DFT results

CuPt2S4 (space group No. 10), positive charge carriers (holes) by HSE06 + SOC → largest ratio of power factor to scattering time at 300 K 49 ×10¹⁰ W/(m K² s), largest ratio of power factor to scattering time at 600 K 72 ×10¹⁰ W/(m K² s), largest ratio of power factor to scattering time at 900 K 78 ×10¹⁰ W/(m K² s)
Ge2La3O14SbZn3 (space group No. 150) by r²SCAN → G 39 GPa, Young's modulus E 105 GPa
Ag5HgTi (space group No. 129) by r²SCAN → computed Eg 0.00 eV
ScSe4Y4 (space group No. 87) by HSE06 → computed Eg 0.00 eV
I41md NbAs(001) on Fd-3m C(100) by r²SCAN+rVV10 with HSE06 band edges (remark: this method failed a lab check: a barrier's change between two metals on one substrate) → n-type Schottky barrier height 4.08 eV, p-type Schottky barrier height 1.22 eV
Ga2In5Zr4 (space group No. 10) by r²SCAN → mean atoms-in-molecules (AIM) charge on Zr 1.10 e, mean atoms-in-molecules (AIM) charge on In -0.54 e, mean atoms-in-molecules (AIM) charge on Ga -0.86 e
B6Ta2V (space group No. 191) by r²SCAN → average volume per atom 8.8 Å^3/atom
MoNi6Ru3W2 (space group No. 12) by r²SCAN → formation enthalpy -0.01 eV/atom